Within PBEsol, Co₂NiSn (P4/mmm, #123) (using the Co₂NiGa cell parameters) is found to have a net magnetic moment of 0.5 μB/atom.
Within MS-B86bl, PtLi₇ (Fm3̄m, #225) (+3% (001) biaxial strain, out-of-plane dimension fixed) is found to have an energy relative to the unstrained cell of 3.632 meV/atom and a mean in-plane stress, positive in tension of 1.518 GPa.